Calculated properties

According to PBEsol, Cd₃SeTe₂ [#156] has a volume of the unit cell of 385.0 Å³ and a number of atoms in the cell of 12. At the r2SCAN level, La₂AgIn₃ [#156] shows a volume of the unit cell of 167.2 Å³ and a number of formula units Z of 1. At the r2SCAN+U level, Sr₃NiTaO₇ [#63] shows a volume of the unit cell of 628.3 Å³ and a number of formula units Z of 4. According to optB88-vdW, TiZrPtSe₆ [#149] has a volume of the unit cell of 218.4 Å³ and a number of atoms in the cell of 9. According to r2SCAN+rVV10, Cu₂Cd₃Br₈ [#12] has a volume of the unit cell (Z = 2) of 693.9 Å³. At the r2SCAN level, GaGeSe [#166] shows a volume of the unit cell (hexagonal axes) of 448.0 Å³, a number of formula units Z of 6 and a volume per atom of 24.89 Å³. At the PBE level, PbSnO₃ [#127] shows a volume of the unit cell of 140.1 Å³ and a number of atoms in the cell of 10. At the AM05 level, cubic Rb₂Se shows a volume of the unit cell of 521.6 Å³ and a number of formula units Z of 4. According to rev-vdW-DF2, AlBAsSb [#160] has a volume of the unit cell (hexagonal axes, Z = 3) of 236.6 Å³. According to r2SCAN, Ni3Cu7 [C2/m] has a volume of the unit cell of 221.0 Å³ and a number of formula units Z of 2. According to PBE, LiSi₂N₃ [#9] has a volume of the unit cell (24 atoms) of 233.3 Å³. At the optPBE-vdW level, Ti₂TaNbRu₄ [#123] shows a volume of the unit cell (8 atoms) of 123.3 Å³. At the EAM (force field) level, TaNi₅ [#216] shows a volume of the unit cell (24 atoms) of 284.6 Å³ and a volume per atom of 11.86 Å³. According to r2SCAN, Sr4Zn3Si5 [P63/mmc] has a volume of the unit cell of 564.2 Å³ and a number of atoms in the cell of 24. At the PBE level, Ni₂PAsS₂ [#4] shows a volume of the unit cell (Z = 2) of 178.7 Å³. At the PET-OMat-S (machine-learned potential) level, double perovskite Ba₂YNbO₆ shows a volume of the unit cell of 624.5 Å³ and a number of atoms in the cell of 40. According to r2SCAN, bixbyite In₂O₃ [#206] has a volume of the unit cell of 1048 Å³ and a number of atoms in the cell of 80. At the EAM (force field) level, Co₄Ni₃Cu [#10] shows a volume of the unit cell (Z = 1) of 89.03 Å³. According to SOGGA11, Ni2CuSn [Fm-3m] has a volume of the unit cell (Z = 4) of 228.7 Å³. At the PET-MAD-S 1.6+D3(BJ) (machine-learned potential) level, Cd2ZnS2Se [Imm2] shows a volume of the unit cell (12 atoms) of 287.5 Å³. At the r2SCAN level, V₂CoRuAs₂ [#11] shows a volume of the unit cell (Z = 2) of 165.4 Å³ and a volume per atom of 13.78 Å³. According to PET-MAD-S 1.6+D3(BJ) (machine-learned potential), ScInGa₂N₄ [#6] has a volume of the unit cell of 103.5 Å³ and a number of formula units Z of 1. At the r2SCAN level, SrNd₂O₄ [#227] shows a volume of the unit cell of 1045 Å³, a number of atoms in the cell of 56 and a volume per atom of 18.66 Å³. At the HSE06 level, CuInGaO₄ [#10] shows a volume of the unit cell of 161.0 Å³ and a number of formula units Z of 2.